Computed values

CrAmO<sub>4</sub> [#141]
functional: r²SCAN+U
local magnetic moment on Cr: 0.96 μ_B
local magnetic moment on Am: 5.40 μ_B
local magnetic moment on O: -0.06 μ_B